Calculated properties

Crystal; Space group; Theory; Result
lithium titanosilicate (Li2TiSiO5); P4/nmm, #129; DFT (PBE); "cell volume V 189.3 Å³; number of formula units Z 2"
Ba1 O6 Sr1 Ti1 Zr1; F-43m, #216; SevenNet-l3i5 (machine-learned potential); "unit cell volume 553.5 Å³; number of formula units Z 4; volume per atom 13.84 Å³"
Bi1 In4 Ni1; P4/mmm, #123; r²SCAN+rVV10; "unit cell volume 149.4 Å³; number of formula units Z 1"
Bi1 Se3 Si1; R-3, #148; HSE06+D3(BJ); unit cell volume (hexagonal axes, Z = 6) 771.3 Å³
Br5 Cs2 In1; I4mm, #107; DFT (PBEsol); "unit cell volume (16 atoms) 642.5 Å³; volume per atom 40.16 Å³"
C1 Y5; C2/m, #12; r2SCAN meta-GGA; "cell volume (Z = 2) 340.2 Å³; volume per atom 28.35 Å³"
ordered Ta0.5Nb0.5P; Pmm2, #25; DFT-LDA; "unit cell volume (4 atoms) 61.69 Å³; volume per atom 15.42 Å³"
Co2 Cu3 Ni2; R-3m, #166; r2SCAN meta-GGA; "conventional cell volume (hexagonal axes) 231.3 Å³; number of formula units Z 3; volume per atom 11.01 Å³"
Cd3 Ga3 S2 Sb3 Se1; Cm, #8; SevenNet-0 (machine-learned potential); "cell volume 693.4 Å³; number of formula units Z 2"
InAl4P2As3; Cm; PET-OMat-S (machine-learned potential); "cell volume V 468.8 Å³; number of atoms in the cell 20"
Cu2 Ni1 Pd1; Pmmn, #59; r2SCAN meta-GGA; "cell volume (8 atoms) 97.52 Å³; volume per atom 12.19 Å³"
InGaO3; Cmc21; r²SCAN+D3(BJ); "cell volume 246.7 Å³; number of formula units Z 4"